At the HSE level, BaSrPBr (space group R3m) shows a calculated bandgap energy of 2.07 eV.
At the HSE level, LiY7Ni7TiF40 (space group P1) shows a calculated bandgap energy of 4.21 eV.
According to HSE, V2CaO5 (space group #59) has a calculated bandgap energy of 3.36 eV.
At the r²SCAN level, Ga2VTa (space group #38) (biaxially strained by +1.6% in the (001) plane) shows a calculated bandgap energy of 0.00 eV.
According to r²SCAN, LaV3SiBi (space group Pmm2) has a calculated bandgap energy of 0.00 eV.
At the HSE level, C14H16F3NO2 (space group #2) shows a calculated bandgap energy of 5.34 eV.
At the N12 level, a sheet of ScHCl (space group R-3m) (3 layers) shows a calculated bandgap energy of 0.00 eV.
According to HSE, CaNaCl3 (space group #148) has a calculated bandgap energy of 6.91 eV.
At the HSE level, K2MnI2Br2 (space group C2/m) shows a calculated bandgap energy of 4.17 eV.
At the HSE level, Al2Ni3Fe3 (space group #47) shows a calculated bandgap energy of 0.00 eV.
At the HSE level, BiF3 (bismuth fluoride) (space group #63) shows a calculated bandgap energy of 6.40 eV.
At the r²SCAN level, TaSc2N3 (space group #62) shows a calculated bandgap energy of 0.00 eV.
At the r²SCAN level, CoY2B6 (space group #55) shows a calculated bandgap energy of 0.00 eV.
At the HSE06 with spin-orbit coupling level, BiIn3Te2 (space group I4/mmm) shows a calculated bandgap energy of 0.00 eV.
At the GGA-PBEsol level, Ni6CoFe (space group #63) (biaxially strained by -0.5% in the (010) plane) shows a calculated bandgap energy of 0.00 eV.
At the r²SCAN+rVV10 level, Ga4HgP4Te (space group #160) ((0001) biaxial strain, ε∥ = -3.6%, ε⊥ = 0) shows a calculated bandgap energy of 0.00 eV.
According to r²SCAN, the (101) face of SnSr4P (space group #123) (8.7 Å slab) has a calculated bandgap energy of 0.00 eV.
At the HSE level, Ga2S3 (space group Imm2) shows a calculated bandgap energy of 2.64 eV. Experiment gives Ga2S3 (Cc) a band gap of 3.4 eV.
At the HSE level, CoFeSrSi2 (space group #119) ((001) biaxial strain, ε∥ = +2.25%, ε⊥ = 0) shows a calculated bandgap energy of 0.00 eV.
At the TM level, Cu2TeBr6 (space group R-3) shows a calculated bandgap energy of 1.24 eV.
According to MS-B86bl, PdBr4 (space group #109) (remark: doubtful: it relaxed to a cell whose proportions differ from the given one's by over 8%) has a calculated bandgap energy of 0.00 eV.
According to HSE, CrO2 (chromium(IV) oxide) (space group #12) has a calculated bandgap energy of 0.29 eV.
According to HSE, Pb2CdSeTe2 (space group C2/m) has a calculated bandgap energy of 0.66 eV.
According to PBE0-1/3, W2Mo2S5Te3 (space group P3m1) has a calculated bandgap energy of 1.52 eV.
At the HSE level, Fe4CaBaO7 (space group #9) shows a calculated bandgap energy of 2.06 eV.
At the HSE level, PtKO2 (space group #63) shows a calculated bandgap energy of 1.66 eV.
At the HSE level, KAgUS3 (space group Cmcm) shows a calculated bandgap energy of 2.22 eV.
At the HSE level, Cs4HI2Br (space group #10) shows a calculated bandgap energy of 4.17 eV.
According to HSE, NpZn2RbCl8 (space group #148) has a calculated bandgap energy of 3.88 eV.
According to HSE, Y3IrPt2Sn3 (space group P-62m) has a calculated bandgap energy of 0.00 eV.
At the r²SCAN+U level, CoHoB5O10 (space group #14) (remark: 4f levels left out) shows a calculated bandgap energy of 3.93 eV.
According to r²SCAN, Ga3Ni2Ti3 (space group #189) has a calculated bandgap energy of 0.00 eV.